Simulation summary

## tetragonal Ag2 Au1 Ti1 (space group I4/mmm, No. 139), same cell size and shape as ScAuAg₂
GGA-PBEsol results
Drude plasma energy (along c): 2.062 eV
resistivity times mean free path, ρλ (mean over directions): 15.83 10⁻¹⁶ Ω m²
resistivity times mean free path, ρλ (in the basal plane): 12.66 10⁻¹⁶ Ω m²
resistivity times mean free path, ρλ (along c): 31.70 10⁻¹⁶ Ω m²

## rhombohedral N1 Pt1 Ti2 (space group R-3m, No. 166)
GGA-PBEsol results
remark: doubtful
Drude plasma energy (along c): 2.243 eV